Calculated properties

We ran r2SCAN+U on the (201) surface of Mg4NiO5 (C2/m) (ending in half a plane of Ni over O) and found that its surface energy γ is 1.53 J m⁻².
When the point defect C_{As} in B6As (R-3m) is calculated with r2SCAN with HSE06 band edges, the acceptor ionization energy (0/−) is 0.14 eV and the (0/−) defect level below the bottom of the conduction band is 3.26 eV.
We ran r2SCAN+rVV10 on a-Te-Sb-Si (19 at.% Sb and 18 at.% Si, balance Te) (remark: a learned potential made the glass; this method failed its lab check; its conductivities tend to be low) and found that its κ_AF at 100 K is 0.117 W/mK, its κ_AF at 150 K is 0.121 W/mK, its κ_AF at 200 K is 0.123 W/mK, its κ_AF at 250 K is 0.124 W/mK, its κ_AF at 400 K is 0.125 W/mK and its κ_AF at 500 K is 0.125 W/mK.
We ran r2SCAN+rVV10 on SnSe3 (P21/m) and found that its calculated band gap is 0.00 eV.
We ran HSE06+D3 on C2H12Ga2N2 (P21/c) (+1.5% shear strain between [001] and [010]) and found that its calculated E_g (direct) is 6.118 eV, its E_strain is -0.007 meV/atom and its shear stress is 0.124 GPa.
When a sheet of Cu2SnCl6 (R-3) (1 layer) is calculated with vdW-DF-cx, the cleaving energy is 0.35 J m⁻².
When the point defect Va_{La}^0 in BaLa2O4 (Cmcm) (28-atom cell, from the pure elements) is calculated with WC (remark: doubtful: it includes the strain energy of another functional's geometry), the energy of formation is 11.71 eV.
We ran r2SCAN on VPdPt (Imm2) and found that its net magnetization is 0.00 μB per atom.
We ran r2SCAN+rVV10 on Si3Se2S4 (Fdd2) and found that its shear modulus of elasticity is 17 GPa and its E is 41 GPa.
When Pt on Ga's site in amorphous Ga2O3 (mean over sites) is calculated with r2SCAN (remark: the same calculation in HSE06 failed its lab check; a learned potential made the glass), the (+/0) defect level above the top of the valence band is 1.43 eV, the acceptor ionization energy (0/−) is 1.81 eV, the (−/2−) defect level above the top of the valence band is 3.29 eV, the (2−/3−) defect level above the top of the valence band is 2.93 eV, the (+/−) defect level above the top of the valence band is 1.62 eV and the (−/3−) defect level above the top of the valence band is 3.11 eV.
We ran r2SCAN on Ba6Ga2Sn (Immm) and found that its E_above_hull is 61 meV/atom, its E_coh is 2.77 eV per atom, its mass density is 4.54 g/cc and its formation energy per atom including spin-orbit coupling is -0.419 eV per atom.
We ran mBEEF on Mo3Zn (Pm-3n) (remark: doubtful: the average over energy may be far from the value at the Fermi level itself, and can even change the other way) and found that its D(E) averaged from about 0.2 eV below to about 0.2 eV above E_F is 0.620 states/eV per atom.